First-principles data

| compound | space group | system | method | remark | calculated band gap [eV] | experiment |
|---|---|---|---|---|---|---|
| HfSnS₄ | P3̄m1 | 1 + 1 superlattice | r2SCAN+D3(BJ) | - | 1.38 | - |
| Ca4PrO(BO3)3 | Cm | - | hybrid DFT (HSE06) | 4f levels left out | 6.08 | - |
| K₂MnI₆ | Fm3̄m | - | r2SCAN+rVV10 | - | 0.00 | - |
| ZnHfN2 | R-3m | - | SOGGA | - | 1.10 | - |
| Hf₇N₈ | P1̄ | - | DFT (r2SCAN) | - | 0.00 | - |
| TiW2Se2S4 | P3m1 | - | r2SCAN+rVV10 | - | 0.00 | - |
| zinc-blende MgSe | F-43m | +1.6% biaxial strain in the (001) plane | DFT (LDA) | - | 2.28 | unstrained MgSe (zinc blende, F-43m): band gap 4.05 eV (300 K) |
| CsK₂Ho(PO₄)₂ | P3̄m1 | - | hybrid DFT (HSE06) | 4f levels left out | 6.80 | - |